At the OFR2 level, Co2TiSi6 [P-3m1, #164] shows a cell volume V of 124.2 Å³, a number of atoms in the cell of 9 and a volume per atom of 13.80 Å³.

At the r2SCAN level, B2 RuGa [Pm-3m] shows a cell volume V (Z = 1) of 27.06 Å³ and a volume per atom of 13.53 Å³.